We ran r²SCAN+D4 on NbI3Br (P-1) and found that its volume is 35.8 Å3/atom.
We ran DFT (r2SCAN) on HfZrNb2N4 (P-6m2, #187) and found that its lowest zone-center optical phonon frequency (negative if imaginary) is 85.11 1/cm.
We ran DFT (r2SCAN) on K5V4Mo7O31 (Amm2) and found that its volume is 12.1 Å3/atom.
We ran r²SCAN+rVV10 on Zr4C2NH (R-3m) and found that its solar absorptivity of a planar surface is 50 %, its localized surface plasmon resonance quality factor −ε1/ε2 at 1550 nm is 0.08, its R at 1550 nm is 61 % and its 1550 nm reflectivity contrast between light polarizations is 4 points.
We ran DFT (PBEsol) on GeS (R3m) and found that its second-order elastic constant C44 is 54.80 GPa, its isotropic Poisson ratio (VRH) is 0.203, its polycrystalline longitudinal elastic wave velocity vl is 4.808 km s⁻¹, its polycrystalline transverse sound velocity is 2.934 km s⁻¹ and its Debye temperature derived from elastic moduli is 359.4 K.
We ran r²SCAN+rVV10 on HgZn2S3 (Cmc2_1, #36) and found that its lowest optical phonon frequency at Γ is 36 1/cm and its ω_max(Γ) with LO–TO splitting is 344 1/cm.
We ran DFT (r2SCAN) on Nb2C (P-3m1, #164) (external pressure of 3 GPa) (remark: doubtful) and found that its direction-averaged Drude plasma frequency is 3.189 eV, its unscreened plasma energy in the basal plane is 3.093 eV and its ħω_p,c is 3.373 eV.
We ran DFT (r2SCAN) on Li7Pt2As3 (Imm2, #44) and found that its density is 6.61 g cm⁻³, its cohesive energy is 3.27 eV atom⁻¹ and its density of states at the Fermi energy is 0.29 per eV per atom.
When BAl2As2Sb (I-4m2, #119) is calculated with PBE0@PBE, the calculated Eg is 1.61 eV.
When Tm4IrHg2Cd (P4/mmm, #123) is calculated with DFT (r2SCAN), the volume is 22.6 Å3/atom.
We ran DFT (r2SCAN) on Sr5(AsO4)3Cl apatite and found that its density is 4.49 g cm⁻³, its E_compound − E_competing phases is -14 meV per atom and its cohesive energy is 5.09 eV atom⁻¹.
When InAlP2 (I-42d, #122) is calculated with r²SCAN+rVV10, the density is 3.72 g cm⁻³, the E_compound − E_competing phases is -2 meV per atom and the cohesive energy is 3.91 eV atom⁻¹.